[r2SCAN] SrPbGeO5 in C2/c: volume of the unit cell (32 atoms) = 460.2 Å³
[r2SCAN+rVV10] w-boron nitride: cell volume V (4 atoms) = 23.52 Å³